First-principles data

HSE06+SOC gives electrons in MgSb$_{4}$Se$_{7}$ (C2/m, #12) a maximum PF/τ at 300 K with a Seebeck coefficient of at least 100 μV/K in magnitude of 2.7 ×10¹⁰ W/(m K² s) and a maximum PF/τ at 600 K with a Seebeck coefficient of at least 100 μV/K in magnitude of 7.3 ×10¹⁰ W/(m K² s).
r²SCAN+SOC gives electrons in BaGeSi$_{3}$O$_{9}$ (P$\bar{6}$c2, #188) a largest ratio of power factor to scattering time at 300 K of 3.1 ×10¹⁰ W/(m K² s), a largest ratio of power factor to scattering time at 600 K of 8.2 ×10¹⁰ W/(m K² s) and a largest ratio of power factor to scattering time at 900 K of 16 ×10¹⁰ W/(m K² s).